[r2SCAN meta-GGA] cubic OsNb (221) [#221]: work function = 4.00 eV
[DFT (PBEsol)] cubic PtSrGe [#198]: density of states within about 0.4 eV of the Fermi level = 0.274 states/eV per atom
[r2SCAN+U] orthorhombic MnNa5O4 (110) [#31], outermost layer Na, subsurface Na and O: surface energy = 0.85 J/m2
[r2SCAN+rVV10] hexagonal Sn2SbO6 [#188]: net magnetic moment = 0.00 μB/atom
[r2SCAN+rVV10] monoclinic C10H11BrO2 [#4]: electron density of states mass = 5.7 m_e, effective density of conduction states at 300 K = 3.4e+20 per cm³, distance to the next conduction band = 0.00 eV, hole mass = 2.3 m_e, hole density of states mass = 2.7 m_e, effective density of valence states at 300 K = 1.1e+20 per cm³
[DFT-LDA] MgBe2Se3 [Cc], (010) surface, 11.5 Å film: calculated band gap = 3.02 eV
[r2SCAN meta-GGA] trigonal IrGe4 [#152]: highest mode slope = 2.5 cm-1/GPa, highest mode Gruneisen parameter = 1.18, least Gruneisen parameter of modes from 50 cm-1 = 0.8, bulk modulus = 123 GPa
[r2SCAN+rVV10 with HSE06 band edges] orthorhombic In2Se3 [#44], selenium-site vacancy (V_Se), Wyck. 2a, frac. coords. 0 0 0.28, most defect-favoring growth limit: formation energy with Fermi level at valence band top (charge 0) = 0.73 eV, formation energy with Fermi level at valence band top (charge -1) = 2.06 eV, formation energy with Fermi level at valence band top (charge -2) = 3.40 eV
[HSE06 hybrid DFT] rhombohedral CrCaF6 [#148], neutral calcium-site vacancy (V_Ca), supercell size: 32 atoms: calculated gap between filled and empty levels = 0.069 eV, net spin moment of the cell = 6 μB, largest spin moment on one atom = 1.929 μB
[HSE06 hybrid DFT] chalcopyrite MgGeP2, (100) in-plane biaxial strain of -1%: lowest optical phonon at the zone centre (negative if imaginary) = 112.8 cm⁻¹
[r2SCAN+rVV10] P-4m2 InGaAs2(001) [zincblende (100)] on Fm-3m CrN(100): shortest distance across = 1.98 Å
[HSE06 + SOC] rhombohedral Al10ZnO16 [#160], holes in the valence band (remark: The holes are so heavy that they may hop rather than move in bands, which the calculation assumes): Seebeck coefficient at 300 K (doping 1e+18 per cm³) = 757 μV/K, Seebeck coefficient at 300 K (doping 1e+19 per cm³) = 559 μV/K, Seebeck coefficient at 300 K (doping 1e+20 per cm³) = 360 μV/K, Seebeck coefficient at 300 K (doping 1e+21 per cm³) = 161 μV/K